First-principles data

Within r²SCAN+rVV10, NiFeSe4 [C2/m] is found to have a ρλ along the worst axis of 76.5 ×10⁻¹⁶ Ω m².

LaRhBi2 [C2/c] was studied in r²SCAN+rVV10, where its ρλ along the worst axis equals 31.5 ×10⁻¹⁶ Ω m².

Within r2SCAN meta-GGA, LaPd6Sn [P4/mmm] is found to have a ρλ along the worst axis of 25.9 ×10⁻¹⁶ Ω m².

Ta2AuZn [Cmm2] was studied in r2SCAN meta-GGA, where its ρλ along the worst axis equals 16.9 ×10⁻¹⁶ Ω m².

Within r2SCAN meta-GGA, La2CoAuC [P4/mmm] is found to have a ρλ along the worst axis of 26.6 ×10⁻¹⁶ Ω m².

CoInTaSe3 [P21/m] was studied in r2SCAN meta-GGA, where its ρλ along the worst axis equals 275 ×10⁻¹⁶ Ω m² and its current spin polarization equals 7 %.

Within r²SCAN+rVV10, Rb2Sc2Bi2S [I4/mmm] is found to have a ρλ along the worst axis of 129 ×10⁻¹⁶ Ω m².

Mg3Rh2PtZn3 [P-62m] was studied in r2SCAN meta-GGA, where its ρλ along the worst axis equals 16.2 ×10⁻¹⁶ Ω m².

Within r2SCAN meta-GGA, ZrNi2ZnAl4 [I4/mmm] is found to have a ρλ along the worst axis of 23.9 ×10⁻¹⁶ Ω m².

Within r²SCAN+rVV10, AgPd2Te6 [C2/m] is found to have a ρλ along the worst axis of 59.0 ×10⁻¹⁶ Ω m².

Sr2MgZn2 [P4/mbm] was studied in r2SCAN meta-GGA, where its ρλ along the worst axis equals 17.5 ×10⁻¹⁶ Ω m².

TiCrAg [P4/nmm] was studied in r2SCAN meta-GGA, where its ρλ along the worst axis equals 60.1 ×10⁻¹⁶ Ω m².

Within r2SCAN meta-GGA, IrPd8Pt2 [C2/m] is found to have a ρλ along the worst axis of 9.55 ×10⁻¹⁶ Ω m² and a current spin polarization of 24 %.

Within r2SCAN meta-GGA, Nd2NiB10 [Pbam] is found to have a ρλ along the worst axis of 34.6 ×10⁻¹⁶ Ω m².

Within r2SCAN meta-GGA, Fe3Co2Ir [Cmmm] is found to have a ρλ along the worst axis of 13.7 ×10⁻¹⁶ Ω m² and a current spin polarization of 53 %.

Within r2SCAN meta-GGA, Sc2FeGa3 [P63/mmc] is found to have a ρλ along the worst axis of 28.1 ×10⁻¹⁶ Ω m².

NbCo2Ir [P4/mmm] was studied in r2SCAN meta-GGA, where its ρλ along the worst axis equals 11.5 ×10⁻¹⁶ Ω m² and its current spin polarization equals -27 %.

Within r2SCAN meta-GGA, ScZr3P4 [P2/c] is found to have a ρλ along the worst axis of 19.3 ×10⁻¹⁶ Ω m².

CaCu4Ga [Cmmm] was studied in r2SCAN meta-GGA, where its ρλ along the worst axis equals 14.7 ×10⁻¹⁶ Ω m².

Mg3AgZn8 [P3m1] was studied in r2SCAN meta-GGA, where its ρλ along the worst axis equals 16.6 ×10⁻¹⁶ Ω m².

Sc3IrAg [Cmcm] was studied in r2SCAN meta-GGA, where its ρλ along the worst axis equals 34.0 ×10⁻¹⁶ Ω m² and its current spin polarization equals -7 %.

Within r2SCAN meta-GGA, BaIn3 [P63/mmc] is found to have a ρλ along the worst axis of 30.0 ×10⁻¹⁶ Ω m².

Within r2SCAN meta-GGA, MgRh3Si7 [R-3c] is found to have a ρλ along the worst axis of 28.0 ×10⁻¹⁶ Ω m².

SrLa2Au [P4mm] was studied in r2SCAN meta-GGA, where its ρλ along the worst axis equals 33.3 ×10⁻¹⁶ Ω m² and its current spin polarization equals -8 %.

EuC6 [P63/mmc] was studied in r2SCAN meta-GGA, where its ρλ along the worst axis equals 105 ×10⁻¹⁶ Ω m².

Sr12RhPd6 [R-3] was studied in r2SCAN meta-GGA, where its ρλ along the worst axis equals 51.0 ×10⁻¹⁶ Ω m².

Within r2SCAN meta-GGA, La2Al7 [P-3m1] is found to have a ρλ along the worst axis of 35.9 ×10⁻¹⁶ Ω m².

VWNiIr [Pmmm] was studied in r2SCAN meta-GGA, where its ρλ along the worst axis equals 9.92 ×10⁻¹⁶ Ω m².

Within r2SCAN meta-GGA, Ca2Mn3CuGe4 [P-4m2] is found to have a ρλ along the worst axis of 104 ×10⁻¹⁶ Ω m² and a current spin polarization of 73 %.

Within r2SCAN meta-GGA, CeMg2P2 [P-3m1] is found to have a ρλ along the worst axis of 331 ×10⁻¹⁶ Ω m².

Within r2SCAN meta-GGA, ZrRh4Al3 [R-3m] is found to have a ρλ along the worst axis of 24.7 ×10⁻¹⁶ Ω m².

ThNi2Si2 [I4/mmm] was studied in r2SCAN meta-GGA, where its ρλ along the worst axis equals 13.9 ×10⁻¹⁶ Ω m².